First-principles data

With PET-MAD-S 1.6 (machine-learned potential), we obtain for AlScN$_2$ (space group P4/mmm, tetragonal) a lowest optical phonon at the zone centre (negative if imaginary) of 171.3 cm⁻¹.
Calculations on zinc(II) oxide (space group P6$_3$mc, hexagonal) (biaxially strained by +1% in the (11$\bar{2}$0) plane) with HSE06 hybrid DFT yield a lowest optical phonon at the zone centre (negative if imaginary) of 32.10 cm⁻¹.
Calculations on GaLiCs$_2$F$_6$ (space group Fm$\bar{3}$m, cubic) with r2SCAN meta-GGA yield a lowest optical phonon at the zone centre (negative if imaginary) of -71.27 cm⁻¹, a mean electronic relative permittivity of 2.331, a long-wavelength refractive index (mean over directions) of 1.527 and a birefringence (extraordinary less ordinary index) of 0.000.
Calculations on ZnNiAuHf (space group F$\bar{4}$3m, cubic) with r2SCAN meta-GGA yield a lowest optical phonon at the zone centre (negative if imaginary) of 82.10 cm⁻¹.